Compound, Space group, Functional, Volume of the conventional unit cell (64 atoms) [Å³]
Al2AsP, "F-43m, no. 216", PBEsol, 1386